Simulation summary

According to r2SCAN, ZnPt2Ni (P4/mmm, #123) has a hull distance of 18 meV/atom, a cohesive energy per atom of 4.74 eV/atom, a DOS at the Fermi level of 0.54 per eV per atom, a Sommerfeld parameter γ from the bare DOS at EF of 5.08 mJ/(mol K²), a D_calc of 15.66 g/cm^3 and a formation energy per atom including spin-orbit coupling of -0.345 eV/atom.
At the r2SCAN level, ThPd6Pb (P4/mmm) shows a hull distance of 0.0 meV/atom, a cohesive energy per atom of 4.81 eV/atom, a DOS at the Fermi level of 0.19 per eV per atom, a Sommerfeld parameter γ from the bare DOS at EF of 3.68 mJ/(mol K²), a D_calc of 12.66 g/cm^3 and a formation energy per atom including spin-orbit coupling of -0.638 eV/atom.
At the r2SCAN+rVV10 level, NiPtSe4 (P2/m) shows a hull distance of 19 meV/atom, a cohesive energy per atom of 4.02 eV/atom, a DOS at the Fermi level of 0.32 per eV per atom, a Sommerfeld parameter γ from the bare DOS at EF of 4.50 mJ/(mol K²), a D_calc of 8.10 g/cm^3 and a formation energy per atom including spin-orbit coupling of -0.371 eV/atom.
At the r2SCAN+rVV10 level, amorphous 67.1ZrO2-17.3HfO2-8.1Sc2O3-7.5Ta2O5 (mol%) (remark: a learned potential made the glass) shows a S_vib(300 K) of 2.29 k_B per atom and a zero-point vibrational energy (ZPVE) of 68.7 meV/atom.
According to first-order quasi-harmonic phonons in HSE06 (with r2SCAN's k-mesh correction), GaZr4C2 (Cmcm, #63) has a coefficient of linear thermal expansion αL at 300 K, averaged over directions (HSE06 hybrid functional) of 6.3 ppm/K, a mean linear thermal expansion coefficient from 300 to 1000 K calculated with HSE06 of 7.04 ppm/K, a thermodynamic Grüneisen parameter at 300 K calculated with the HSE06 hybrid functional of 1.40, a (∂P/∂T)_V at 300 K (HSE06) of 3.02 MPa/K, a HSE06 bulk modulus (Reuss average) at 300 K of 158.4 GPa and a constant-pressure heat capacity Cp at 300 K (HSE06) of 150.5 J/(mol K).
At the r2SCAN, harmonic level, HgGa4Sb4Te (R3m) shows an upper-to-lower edge frequency ratio of the lowest phonon band gap (r2SCAN, 1 if no gap) of 1.12, a zero-point energy (r2SCAN) of 24.6 meV/atom and a S_vib(298 K, r2SCAN) of 416 J/(mol K).
At the r2SCAN level, Zn5PtY6 (Cmmm, #65) shows a hull distance of 4 meV/atom, a cohesive energy per atom of 3.70 eV/atom, a DOS at the Fermi level of 0.69 per eV per atom, a Sommerfeld parameter γ from the bare DOS at EF of 19.7 mJ/(mol K²), a D_calc of 6.56 g/cm^3 and a formation energy per atom including spin-orbit coupling of -0.548 eV/atom.
At the r2SCAN level, GaCoFeTa (F-43m, #216) shows a hull distance of 30 meV/atom, a cohesive energy per atom of 5.31 eV/atom, a DOS at the Fermi level of 0.28 per eV per atom, a Sommerfeld parameter γ from the bare DOS at EF of 2.64 mJ/(mol K²), a D_calc of 11.65 g/cm^3 and a formation energy per atom including spin-orbit coupling of -0.261 eV/atom.
According to PBEsol+DMFT, Nb3Se2 (I4/mmm, #139) (+1% equibiaxial strain in (001)) has a linear specific heat coefficient γ of 5.015 mJ/(mol K²).
According to r2SCAN, Rh7Sr3P2 (R-3m, #166) has a hull distance of 0.0 meV/atom, a cohesive energy per atom of 4.87 eV/atom, a DOS at the Fermi level of 0.66 per eV per atom, a Sommerfeld parameter γ from the bare DOS at EF of 18.6 mJ/(mol K²) and a D_calc of 7.98 g/cm^3.
At the r2SCAN level, Ca60Al20Ga20 metallic glass (remark: a learned potential made the glass) shows a S_vib(300 K) of 4.59 k_B per atom and a zero-point vibrational energy (ZPVE) of 26.2 meV/atom.
According to r2SCAN, Al5NbTi2 (I4/mmm, #139) has a hull distance of 29 meV/atom, a cohesive energy per atom of 4.65 eV/atom, a DOS at the Fermi level of 0.61 per eV per atom, a Sommerfeld parameter γ from the bare DOS at EF of 11.52 mJ/(mol K²) and a D_calc of 4.23 g/cm^3.
At the PBEsol+DMFT level, RhIrBaB2 (I-4m2, #119) shows a linear specific heat coefficient γ of 3.055 mJ/(mol K²).
At the r2SCAN+rVV10 level, C2H8Cl2MnN4O2 (Iba2, #45) shows a phonon entropy at 50 K of 30 J/(mol K), a phonon entropy at 100 K of 95 J/(mol K), a phonon entropy at 200 K of 203 J/(mol K), a phonon entropy at 298 K of 289 J/(mol K), a phonon entropy at 600 K of 484 J/(mol K) and a phonon entropy at 1000 K of 663 J/(mol K).
At the r2SCAN level, InRuCoSc (F-43m, #216) shows a hull distance of 119 meV/atom, a cohesive energy per atom of 4.62 eV/atom, a DOS at the Fermi level of 0.77 per eV per atom, a Sommerfeld parameter γ from the bare DOS at EF of 7.24 mJ/(mol K²) and a D_calc of 8.29 g/cm^3.
According to r2SCAN, Rh7HfAs2 (I4/mmm, #139) has a hull distance of 15 meV/atom, a cohesive energy per atom of 5.63 eV/atom, a DOS at the Fermi level of 0.65 per eV per atom, a Sommerfeld parameter γ from the bare DOS at EF of 15.4 mJ/(mol K²), a D_calc of 11.4 g/cm^3 and a formation energy per atom including spin-orbit coupling of -0.609 eV/atom.